Crystal & Symmetry & Method & Theoretical E$_{gap}$ [eV] \\
\hline
Mn5GePo3 & P4/nmm & HSE06 & 1.0 \\
CaRu$_{2}$C$_{2}$ & I4/mmm & PBEsol+DMFT & 0.0 \\